DFT results

Q: What does DFT (r2SCAN) give for TiCuAuGa (F-43m)?
A: The volume is 15.0 Å³ per atom.

Q: What does HISS+SOC give for a two-dimensional structure of MgTeMoO₆ (P2₁2₁2) (1 ML)?
A: The calculated smallest direct gap is 5.029 eV and the hole mass (harmonic mean over directions) is 2.568 m_e.

Task: estimate the DFT (PBEsol) result for Ba2F2ClBr (P4mm).
Answer: lowest optical phonon at the zone centre (negative if imaginary) 74.38 cm⁻¹, mean lattice thermal conductivity at 300 K 1.730 W/(m K), lattice thermal conductivity across the c axis at 300 K 1.976 W/(m K), lattice thermal conductivity along the c axis at 300 K 1.237 W/(m K) and mean lattice thermal conductivity at 300 K with a single isotope of each element 1.736 W/(m K)

Q: What does DFT (r2SCAN) give for NiRhAuSn (F-43m)?
A: The absorption of a small sphere in water (400 to 700 nm) is 20 μm²/μm³ and the absorption of a small sphere in water (700 to 1350 nm) is 7.4 μm²/μm³.

Q: What does r²SCAN+rVV10 with HSE06 band edges give for a missing gallium atom in luzonite-type In₀.₇₅Ga₀.₂₅As (P-43m) (in the growth environment that most promotes this defect) (remark: further charges may be stable)?
A: The formation energy with Fermi level in mid gap is 2.27 eV.

Q: What does r²SCAN+rVV10 give for single-layer GeSe supported on PdTe₂?
A: The unrelaxed work of separation is 0.387 J/m², the spacing is 3.22 Å, the work function of the contact is 4.79 eV and the change of vacuum level on adding the sheet is -0.153 eV.

Task: estimate the r²SCAN+rVV10 result for Au2TlP (I-42d).
Answer: energy above hull 110 meV/atom, cohesive energy 3.39 eV/atom, density 10.33 g/cm³ and formation energy with spin-orbit coupling 0.010 eV/atom

Task: estimate the DFT (PBEsol) result for ordered In₀.₆Ga₀.₄P₀.₄Sb₀.₆ (C2) (-0.8% isotropic strain within the (010) plane).
Answer: lowest optical phonon at the zone centre (negative if imaginary) 56.56 cm⁻¹

Task: estimate the PBEsol+DMFT result for Rh₆CuNiAl₄ (I4/mmm) (-1.5% isotropic strain within the (100) plane).
Answer: largest lasting moment of a d shell in the paramagnet 0.758 μB and largest instantaneous moment of a d shell 1.148 μB

Task: estimate the r²SCAN + SOC result for free carriers (electrons) in GeTe (Pnma) (remark: The undoped crystal's own electrons and holes change the coefficient by 10 μV/K or more up to 10¹⁹ per cm³ at 600 K and up to 10¹⁹ at 900 K, and the second set's often at heavier doping and lower temperature too. Those values hang on the gap, and on giving electrons and holes the same relaxation time. r2SCAN usually makes a gap too narrow. HSE06 gives these bands a gap of 0.48 eV).
Answer: highest power factor over relaxation time (300 K) 9.9 ×10¹⁰ W/(m K² s), highest power factor over relaxation time (600 K) 27 ×10¹⁰ W/(m K² s) and highest power factor over relaxation time (900 K) 52 ×10¹⁰ W/(m K² s)

Task: estimate the hybrid DFT (HSE06) result for Si on Ga's site next to a vacancy of In in CuAu-I ordered InGaAs2 (P-4m2) (an ordered alloy) (remark: Si_Ga–v_In(-1) can rearrange into a lower defect; Si_Ga–v_In(-2) can rearrange into a lower defect; Si_Ga–v_In can rearrange into a lower defect).
Answer: transition level above valence band (-1/-2) 0.48 eV and transition level below conduction band (-1/-2) 0.15 eV

Q: What does DFT (r2SCAN) give for HfZr₂O₆ (Pca2₁)?
A: The net moment is 0.00 μB per atom.